Computed values

Sr-Pt-In compound SrPtIn6 [P4/mmm, no. 123]
functional: r²SCAN
superconducting gap: 0.017 meV
London penetration depth: 46 nm
coherence length: 8100 nm
Sommerfeld coefficient with phonon enhancement: 7.7 mJ/(K² mol of formula units)
states of both spins at Fermi level: 0.30 per eV per atom
plasma energy: 5.1 eV

MgRh6P4 (magnesium rhodium phosphide) [P-6m2, no. 187]
functional: r²SCAN
superconducting gap: 0.18 meV
gap spread: 50 %
London penetration depth: 95 nm
coherence length: 250 nm
Sommerfeld coefficient with phonon enhancement: 14 mJ/(K² mol of formula units)
states of both spins at Fermi level: 0.35 per eV per atom

A15 Nb3Ir
functional: r²SCAN
superconducting gap: 0.18 meV
gap spread: 48 %
London penetration depth: 58 nm
coherence length: 350 nm
Sommerfeld coefficient with phonon enhancement: 7.5 mJ/(K² mol of formula units)
states of both spins at Fermi level: 0.54 per eV per atom

Ta-Ru compound TaRu3 [P-6m2, no. 187]
functional: r²SCAN
superconducting gap: 1.4 meV
gap spread: 74 %
London penetration depth: 47 nm
coherence length: 33 nm
Sommerfeld coefficient with phonon enhancement: 19 mJ/(K² mol of formula units)
states of both spins at Fermi level: 0.92 per eV per atom

Zr6Bi2P (zirconium bismuth phosphide) [P-62m, no. 189]
functional: PBEsol + spin-orbit coupling
superconducting gap: 0.42 meV
gap spread: 30 %
London penetration depth: 120 nm
coherence length: 67 nm
Sommerfeld coefficient with phonon enhancement: 28 mJ/(K² mol of formula units)
states of both spins at Fermi level: 0.80 per eV per atom

NiAs-type nickel polonide
functional: PBEsol + spin-orbit coupling
superconducting gap: 0.052 meV
London penetration depth: 49 nm
coherence length: 1400 nm
Sommerfeld coefficient with phonon enhancement: 4.9 mJ/(K² mol of formula units)
states of both spins at Fermi level: 0.73 per eV per atom
plasma energy: 4.8 eV

YNiAl [P-62m]
functional: r²SCAN
superconducting gap: 0.26 meV
gap spread: 35 %
London penetration depth: 60 nm
coherence length: 200 nm
Sommerfeld coefficient with phonon enhancement: 8.5 mJ/(K² mol of formula units)
states of both spins at Fermi level: 0.78 per eV per atom